Calculated properties

When needle-like HfSe3Sr (#62) is calculated with r2SCAN+rVV10, the mean Bader basin volume (Sr) is 19.1 Å³, the mean Bader basin volume (Hf) is 13.2 Å³ and the mean Bader basin volume (Se) is 31.6 Å³.
We ran r2SCAN on AlB4Fe2V (#47) and found that its mean Bader basin volume (V) is 7.6 Å³, its mean Bader basin volume (Fe) is 11.6 Å³, its mean Bader basin volume (Al) is 6.1 Å³ and its mean Bader basin volume (B) is 7.9 Å³.
When LaRuRhSi2 (I-4m2) is calculated with r2SCAN, the mean Bader basin volume (La) is 20.4 Å³, the mean Bader basin volume (Ru) is 19.3 Å³, the mean Bader basin volume (Rh) is 19.2 Å³ and the mean Bader basin volume (Si) is 15.0 Å³.
When Br4FeRb2 (#2) is calculated with r2SCAN+U+rVV10, the mean Bader basin volume (Rb) is 28.9 Å³, the mean Bader basin volume (Fe) is 14.2 Å³ and the mean Bader basin volume (Br) is 42.2 Å³.
When ordered NaGa0.5Al0.5O2 (#82) is calculated with r2SCAN, the mean Bader basin volume (Na) is 8.7 Å³, the mean Bader basin volume (Ga) is 8.9 Å³, the mean Bader basin volume (Al) is 3.6 Å³ and the mean Bader basin volume (O) is 17.5 Å³.
When Ca5Pt2Sn (#140) is calculated with r2SCAN, the mean Bader basin volume (Ca) is 16.2 Å³, the mean Bader basin volume (Pt) is 38.6 Å³ and the mean Bader basin volume (Sn) is 62.6 Å³.
When AmTe2O5Br (I4/mmm) is calculated with r2SCAN+rVV10, the mean Bader basin volume (Am) is 16.2 Å³, the mean Bader basin volume (Te) is 16.0 Å³, the mean Bader basin volume (Br) is 30.7 Å³ and the mean Bader basin volume (O) is 11.2 Å³.
We ran r2SCAN on BiCaO5V (#61) and found that its mean Bader basin volume (Ca) is 11.9 Å³, its mean Bader basin volume (Bi) is 21.4 Å³, its mean Bader basin volume (V) is 7.5 Å³ and its mean Bader basin volume (O) is 15.6 Å³.
When Cu3F12K4Li (#229) is calculated with r2SCAN, the mean Bader basin volume (K) is 17.1 Å³, the mean Bader basin volume (Li) is 3.2 Å³, the mean Bader basin volume (Cu) is 7.8 Å³ and the mean Bader basin volume (F) is 13.3 Å³.
We ran r2SCAN on orthorhombic NaO3Ta (#62) and found that its mean Bader basin volume (Na) is 8.0 Å³, its mean Bader basin volume (Ta) is 8.9 Å³ and its mean Bader basin volume (O) is 13.9 Å³.
We ran r2SCAN+rVV10 on CH5ClNO3PZn (P21/c) and found that its mean Bader basin volume (N) is 12.3 Å³, its mean Bader basin volume (H) is 4.0 Å³, its mean Bader basin volume (Zn) is 11.5 Å³, its mean Bader basin volume (C) is 9.8 Å³, its mean Bader basin volume (P) is 3.3 Å³ and its mean Bader basin volume (O) is 16.9 Å³.
We ran r2SCAN on Al4AuBa2Si3 (#115) and found that its mean Bader basin volume (Ba) is 25.3 Å³, its mean Bader basin volume (Au) is 30.9 Å³, its mean Bader basin volume (Al) is 11.1 Å³ and its mean Bader basin volume (Si) is 31.3 Å³.
We ran r2SCAN+rVV10 on C2H6N6 (#14) and found that its mean Bader basin volume (C) is 6.5 Å³, its mean Bader basin volume (H) is 4.2 Å³ and its mean Bader basin volume (N) is 12.6 Å³.
We ran r2SCAN on Ge7Pd12Sr2 (#174) and found that its mean Bader basin volume (Sr) is 17.3 Å³, its mean Bader basin volume (Pd) is 17.9 Å³ and its mean Bader basin volume (Ge) is 15.4 Å³.
When CMg2Y3 (#65) is calculated with r2SCAN, the mean Bader basin volume (Y) is 21.0 Å³, the mean Bader basin volume (Mg) is 29.4 Å³ and the mean Bader basin volume (C) is 21.0 Å³.
We ran r2SCAN on CaSn7 (Fm-3m) and found that its mean Bader basin volume (Ca) is 14.6 Å³ and its mean Bader basin volume (Sn) is 28.8 Å³.
When HfNbAl6 (P4/mmm) is calculated with r2SCAN, the mean Bader basin volume (Hf) is 16.9 Å³, the mean Bader basin volume (Nb) is 20.7 Å³ and the mean Bader basin volume (Al) is 15.6 Å³.
We ran r2SCAN on Ag2AuZn6 (#12) and found that its mean Bader basin volume (Ag) is 19.1 Å³, its mean Bader basin volume (Au) is 21.5 Å³ and its mean Bader basin volume (Zn) is 14.5 Å³.
We ran r2SCAN on TaNiAs2 (P-3m1) and found that its mean Bader basin volume (Ta) is 14.5 Å³, its mean Bader basin volume (Ni) is 10.9 Å³ and its mean Bader basin volume (As) is 18.9 Å³.
When H2KO4Sb2Te2 (#148) is calculated with r2SCAN, the mean Bader basin volume (K) is 19.9 Å³, the mean Bader basin volume (Sb) is 21.8 Å³, the mean Bader basin volume (O) is 16.5 Å³, the mean Bader basin volume (H) is 1.6 Å³ and the mean Bader basin volume (Te) is 38.1 Å³.
We ran r2SCAN on CdMnCrS4 (Imma) and found that its mean Bader basin volume (Cd) is 20.1 Å³, its mean Bader basin volume (Mn) is 10.4 Å³, its mean Bader basin volume (Cr) is 9.9 Å³ and its mean Bader basin volume (S) is 24.5 Å³.
When Co2TiY (#123) is calculated with r2SCAN, the mean Bader basin volume (Y) is 15.3 Å³, the mean Bader basin volume (Ti) is 10.5 Å³ and the mean Bader basin volume (Co) is 19.2 Å³.
We ran r2SCAN+rVV10 on BaGeMnS4 (#43) and found that its mean Bader basin volume (Ba) is 26.7 Å³, its mean Bader basin volume (Mn) is 14.4 Å³, its mean Bader basin volume (Ge) is 12.8 Å³ and its mean Bader basin volume (S) is 31.0 Å³.
We ran r2SCAN on C2CoTh (#38) and found that its mean Bader basin volume (Th) is 19.7 Å³, its mean Bader basin volume (Co) is 12.1 Å³ and its mean Bader basin volume (C) is 10.4 Å³.
When Ga4IrLaRh2 (#166) is calculated with r2SCAN, the mean Bader basin volume (La) is 23.6 Å³, the mean Bader basin volume (Rh) is 19.7 Å³, the mean Bader basin volume (Ir) is 18.2 Å³ and the mean Bader basin volume (Ga) is 14.5 Å³.
We ran r2SCAN on Mn2NiSe4 (#227) and found that its mean Bader basin volume (Ni) is 14.3 Å³, its mean Bader basin volume (Mn) is 10.9 Å³ and its mean Bader basin volume (Se) is 26.1 Å³.
When GaK5Sn2 (#11) is calculated with r2SCAN, the mean Bader basin volume (K) is 28.5 Å³, the mean Bader basin volume (Ga) is 43.1 Å³ and the mean Bader basin volume (Sn) is 74.6 Å³.
When Cl3OOs (#136) is calculated with r2SCAN+rVV10, the mean Bader basin volume (Os) is 12.3 Å³, the mean Bader basin volume (O) is 12.3 Å³ and the mean Bader basin volume (Cl) is 26.2 Å³.
When ordered LaSb0.5As0.25P0.25 (#10) is calculated with r2SCAN+rVV10, the mean Bader basin volume (La) is 23.6 Å³, the mean Bader basin volume (Sb) is 43.1 Å³, the mean Bader basin volume (As) is 36.6 Å³ and the mean Bader basin volume (P) is 35.1 Å³.
When C2H3K2O5P (#14) is calculated with r2SCAN+rVV10, the mean Bader basin volume (K) is 19.1 Å³, the mean Bader basin volume (H) is 4.2 Å³, the mean Bader basin volume (C) is 7.9 Å³, the mean Bader basin volume (P) is 3.5 Å³ and the mean Bader basin volume (O) is 17.1 Å³.
When InSnICl2 (P1) is calculated with r2SCAN+rVV10, the mean Bader basin volume (In) is 32.8 Å³, the mean Bader basin volume (Sn) is 24.9 Å³, the mean Bader basin volume (I) is 48.4 Å³ and the mean Bader basin volume (Cl) is 30.8 Å³.
When Y5PtAg2 (Pbam) is calculated with r2SCAN, the mean Bader basin volume (Y) is 18.6 Å³, the mean Bader basin volume (Pt) is 40.4 Å³ and the mean Bader basin volume (Ag) is 36.5 Å³.